Simulation summary

monoclinic Al2In2PAs3 in C2/m, +1.2% biaxial strain in the (001) plane
functional: CHGNet 0.3.0 (machine-learned potential)
lowest optical-branch frequency at the BZ center (negative for an imaginary mode): -164.1 cm-1

orthorhombic In4S3 in Pnnm
functional: r2SCAN+rVV10
mean atoms-in-molecules (AIM) charge on In: 0.77 e
mean atoms-in-molecules (AIM) charge on S: -1.02 e

tetragonal ScAuIn2 in P4/mmm
functional: r2SCAN
mean atoms-in-molecules (AIM) charge on Sc: 1.48 e
mean atoms-in-molecules (AIM) charge on Au: -1.23 e
mean atoms-in-molecules (AIM) charge on In: -0.13 e

trigonal BaInVF6 in P3m1
functional: HSE06
calculated Eg (direct): 3.30 eV

tetragonal Rh3NiGa2 in P4/mmm
functional: PBEsol+DMFT
largest screened d-shell local moment in the paramagnetic phase: 0.654 μB
largest unscreened (instantaneous) d-shell local moment: 1.195 μB

triclinic CaCuW2O8 in P-1
functional: PBEsol+DMFT
largest screened d-shell local moment in the paramagnetic phase: 0.888 μB
largest unscreened (instantaneous) d-shell local moment: 0.959 μB

rhombohedral Ag2TlBiCl6 in R3
functional: MACE-MPA-0 (machine-learned potential)
volume: 29.9 Å3/atom

fluorite-type PtGa2 in Fm-3m, (100) surface, ending in 2 Ga over Pt and, on the other side, ending in Pt over 2 Ga
functional: r2SCAN
surface energy averaged over both terminations: 1.41 J m⁻²
average of the principal surface stresses (mean of both faces, tension positive): 0.2 N/m

monoclinic Y2PtSn in P2_1/m
functional: r2SCAN
worst-axis resistivity scaling figure of merit ρ0 × λ: 128 ×10⁻¹⁶ Ω m²

SiAsSe in Pnna, at 600 K
functional: r2SCAN+rVV10
median phonon group velocity (heat-carrying modes, minimum-κ direction): 1.3 km/s
median heat-carrier lifetime in the least thermally conductive direction: 27 ps

rhombohedral ZnGa2SnO6 in R3
functional: PBEsol
average electron effective mass: 0.20 m₀

tetragonal MoNi6In in P4/mmm
functional: r2SCAN
near-Fermi-level density of states (DOS, window half-width ≈ 0.2 eV): 0.844 states/eV per atom

tetragonal MnNiRh2 in P4/mmm
functional: r2SCAN
magnitude of the Ni quadrupole coupling constant: 2.41 MHz
highest nuclear quadrupole resonance frequency of nickel: 1.21 MHz
electric field gradient Vzz at Rh: -1.37 ×10²¹ V/m²
Rh quadrupolar asymmetry parameter ηQ: 0.47

rhombohedral ordered Hf0.75Zr0.25S2 in R-3m
functional: r2SCAN+D3(BJ)
volume: 22.8 Å3/atom

HfTiS4 in C2/c
functional: rVV10
remark: without LO-TO splitting
top zone-centre optical mode: 330 cm-1

orthorhombic tin(IV) oxide in Pbcn, mobile holes (h⁺)
functional: r2SCAN + spin-orbit coupling
S at carrier concentration 1e+18 cm⁻³ and T = 300 K: 669 μV K⁻¹
S at carrier concentration 1e+19 cm⁻³ and T = 300 K: 470 μV K⁻¹
S at carrier concentration 1e+20 cm⁻³ and T = 300 K: 273 μV K⁻¹
S at carrier concentration 1e+21 cm⁻³ and T = 300 K: 93 μV K⁻¹

orthorhombic BaSnBi2 in Cmcm
functional: PBEsol
volume: 33.6 Å3/atom

HfGa2Al in I4/mmm
functional: r2SCAN
interband ε2 at 0.5 eV: 14
interband ε2 at 0.75 eV: 16
interband ε2 at 1 eV: 16
interband ε2 at 1.25 eV: 13
interband ε2 at 1.5 eV: 17
interband ε2 at 2 eV: 19

orthorhombic LaInSnGe in Pmmm
functional: r2SCAN
lanthanum 5d density of states at the Fermi energy per eV per lanthanum atom: 0.36
lanthanum 4f density of states at the Fermi energy per eV per lanthanum atom: 0.17
indium 5s density of states at the Fermi energy per eV per indium atom: 0.11
indium 5p density of states at the Fermi energy per eV per indium atom: 0.23
tin 5s density of states at the Fermi energy per eV per tin atom: 0.079
tin 5p density of states at the Fermi energy per eV per tin atom: 0.32

orthorhombic CaHP in Pnma
functional: r2SCAN
directionally averaged hole effective mass (harmonic mean): 0.356 m₀

tetragonal Y4ZrIr5 in P4/mmm
functional: r2SCAN
yttrium 4d density of states at the Fermi energy per eV per yttrium atom: 0.18
zirconium 4d density of states at the Fermi energy per eV per zirconium atom: 0.45
iridium 5d density of states at the Fermi energy per eV per iridium atom: 0.36

tetragonal YNi2Ga2 in P4/nmm
functional: r2SCAN
logarithmic volume derivative of the magnetic moment: 2.44

rock-salt neptunium monotelluride
functional: TASK
total magnetic moment per atom: 2.43 Bohr magnetons per atom

orthorhombic SnB2S4 in Cccm
functional: r2SCAN
electric field gradient Vzz at Sn: 4.03 ×10²¹ V/m²
Sn quadrupolar asymmetry parameter ηQ: 0.36
electric field gradient Vzz at B: -0.069 ×10²¹ V/m²
B quadrupolar asymmetry parameter ηQ: 0.42
magnitude of the B quadrupole coupling constant: 0.068 MHz
highest nuclear quadrupole resonance frequency of boron: 0.035 MHz